DFT results

Compound; Space group; Theory; Volume [Å³/atom]
CrGa2Sb2; Ibam; GGA-PBEsol; 20.1